* Hg2CdSe3 (No. 9), vacant Se site (VSe), Wyckoff site 4a, x = 0.37, y = 0.42, z = 0.12: r2SCAN+rVV10 with HSE06 band edges (remark: further charges may be stable) (2+/1+) thermodynamic transition level above the valence band edge 0.36 eV, (2+/1+) thermodynamic transition level below the conduction band edge 0.01 eV, (1+/0) thermodynamic transition level above the valence band edge 0.37 eV, (1+/0) thermodynamic transition level below the conduction band edge 0.00 eV
* BaAgSF (P4/nmm), Ba on Ag's site: HSE (remark: further charges may be stable) (1+/0) thermodynamic transition level above the valence band edge 2.50 eV, (1+/0) thermodynamic transition level below the conduction band edge 0.02 eV